Crystal  Space group  Functional  Result
tetragonal Ni12IrZn3  P4/mmm  r2SCAN  energy above the convex hull 15 meV per atom; cohesive energy per atom 4.29 eV per atom; density of states at the Fermi energy 0.78 per eV per atom; band value of the electronic specific heat coefficient 29.3 mJ/(mol K²); mass per unit volume 10.17 g/cc; E_form (SOC) -0.086 eV per atom
orthorhombic ScAgZnSn  Pmmm  r2SCAN  energy above the convex hull 66 meV per atom; cohesive energy per atom 3.23 eV per atom; density of states at the Fermi energy 0.48 per eV per atom; band value of the electronic specific heat coefficient 4.48 mJ/(mol K²); mass per unit volume 7.29 g/cc; E_form (SOC) -0.325 eV per atom
monoclinic Sc3SbSe2  C2/c  r2SCAN  energy above the convex hull 42 meV per atom; cohesive energy per atom 4.85 eV per atom; density of states at the Fermi energy 0.52 per eV per atom; band value of the electronic specific heat coefficient 7.32 mJ/(mol K²); mass per unit volume 5.20 g/cc; E_form (SOC) -1.565 eV per atom
tetragonal BaLa2Mg3  P4/mmm  r2SCAN  energy above the convex hull 29 meV per atom; cohesive energy per atom 2.59 eV per atom; density of states at the Fermi energy 0.93 per eV per atom; band value of the electronic specific heat coefficient 13.14 mJ/(mol K²); mass per unit volume 3.90 g/cc